DFT-r2SCAN run on Mn3Pt7 (Cmmm) finished: magnetic moment = 0.00 μB/formula unit